r2SCAN gives MgSiSb2 [Cm] a unit cell volume (16 atoms) of 484.5 Å³.

r2SCAN gives ScB3C3 [P-62m] a unit cell volume of 71.89 Å³ and a number of formula units Z of 1.

r2SCAN predicts that TiWSn2 [P-3m1] has a unit cell volume (Z = 20) of 1901 Å³.

SevenNet-0 (machine-learned potential) predicts that Li5SbO5 [C2/m] has a unit cell volume of 222.7 Å³, a number of atoms in the cell of 22 and a volume per atom of 10.12 Å³.

OFR2 predicts that Mo9Zn7Al20 [C2/m] has a unit cell volume of 1047 Å³ and a number of formula units Z of 2.

MACE-MPA-0 (machine-learned potential) gives MnCu5 [Cmmm] a unit cell volume (12 atoms) of 149.5 Å³.

TM predicts that YNbSe4 [I41/a] has a unit cell volume of 622.6 Å³ and a number of formula units Z of 4.

vdW-DF-cx predicts that Y2AsPO8 [I-4m2] has a unit cell volume of 302.7 Å³ and a number of atoms in the cell of 24.

r2SCAN predicts that V4Mo2Ge3C3 [P-6m2] has a unit cell volume of 145.6 Å³ and a number of atoms in the cell of 12.

MS2 gives TaC [F-43m] a unit cell volume (Z = 4) of 110.7 Å³.

HSE06 gives Y2N [R-3m] a unit cell volume (hexagonal axes) of 187.1 Å³ and a number of atoms in the cell of 9.

LDA gives HfTeSe4 [C2/m] a unit cell volume of 294.9 Å³, a number of formula units Z of 2 and a volume per atom of 24.57 Å³.